First-principles data

MnCoAl2 [P4/mmm] / r2SCAN / Mn 3d projected DOS at the Fermi level (states/eV per Mn atom): 0.54 / Co 3d projected DOS at the Fermi level (states/eV per Co atom): 0.36 / Al 3p projected DOS at the Fermi level (states/eV per Al atom): 0.14
Al<sub>4</sub>IrSc<sub>5</sub> [P4/mmm, No. 123] / r2SCAN / mean net atomic charge of Sc from Bader analysis: 1.37 e / mean net atomic charge of Ir from Bader analysis: -2.12 e / mean net atomic charge of Al from Bader analysis: -1.18 e
Heusler SnMnRh<sub>2</sub> [Fm-3m, No. 225] / r2SCAN / bulk elastic modulus: 187 GPa
Ir<sub>2</sub>SrP<sub>2</sub> [P3<sub>2</sub>21, No. 154] / r2SCAN / Sr-projected mean phonon frequency: 130 cm^-1 / Ir-projected mean phonon frequency: 134 cm^-1 / P-projected mean phonon frequency: 358 cm^-1
Sn<sub>5</sub>RhSr [P4/mmm, No. 123] / r2SCAN / Re(ε) at 633 nm: -7.1 / ε<sub>2</sub> at 633 nm: 25
Co<sub>2</sub>FeSi(110) [Fm-3m] on top of SrTiO<sub>3</sub>(110) [Pm-3m] / r2SCAN+rVV10 / minimum distance across the interface d<sub>min</sub>: 1.89 Å / interface dipole: 0.92 eV
Na<sub>3</sub>SiSe<sub>4</sub> [P2<sub>1</sub>/c, No. 14], point defect V<sub>Si</sub>, site multiplicity 4, Wyckoff letter e, coordinates 0.11 0.22 0.03 / r2SCAN+rVV10 with HSE06 band edges (remark: further charges may be stable) / acceptor level (0/-) above E<sub>v</sub>: 1.92 eV / acceptor level (0/-) below E<sub>c</sub>: 0.82 eV / double acceptor level (-/2-) above E<sub>v</sub>: 2.33 eV / double acceptor level (-/2-) below E<sub>c</sub>: 0.41 eV
Fm-3m ZrC(100) on P212121 BaGeO3(001) / r2SCAN+rVV10 with HSE06 band edges (remark: this method failed a lab check: a barrier's change between two metals on one substrate) / electron Schottky barrier: 0.653 eV / hole Schottky barrier: 4.85 eV